Simulation summary

According to r²SCAN+rVV10, Li2CdGeS4 (Pmn21) has a largest acousto-optic figure of merit for longitudinal sound of 9.53 10⁻¹⁵ s³/kg, a largest Brillouin figure n⁷p²/ρv of 303 10⁻⁹ m² s/kg, a change of the mean refractive index with pressure of 11.18 10⁻³ per GPa and a largest stress-optic coefficient of 13.51 per TPa.
At the r²SCAN+rVV10 level, CsCuS3Zr (Cmcm, No. 63) shows a largest acousto-optic figure of merit for longitudinal sound of 24.21 10⁻¹⁵ s³/kg, a largest Brillouin figure n⁷p²/ρv of 1255 10⁻⁹ m² s/kg, a change of the mean refractive index with pressure of 22.20 10⁻³ per GPa and a largest stress-optic coefficient of 16.77 per TPa.